DFT results

Crystal; Space group; System; Functional; Density of states within about 0.4 eV of the Fermi level [states/eV per atom]
Li₃Au; Fm-3m, cubic; neutral missing lithium atom (next to 8 Li), 32 atoms per supercell; DFT (LDA); 0.325